DFT (LDA) gives BaCN2 (space group R-3m) a volume of the unit cell (hexagonal axes) of 232.6 Å³ and a number of atoms in the cell of 12. DFT (r2SCAN) predicts that Ca2As2O7 (space group P2_1/c) has a cell volume V of 594.9 Å³, a number of formula units Z of 4 and a volume per atom of 13.52 Å³. hybrid DFT (HSE06) gives Sr4CdS5 (space group I4/m) a conventional cell volume of 522.3 Å³ and a number of atoms in the cell of 20. WC gives Pd2Sn3 (space group P-3m1) a volume of the conventional unit cell (Z = 1) of 105.6 Å³.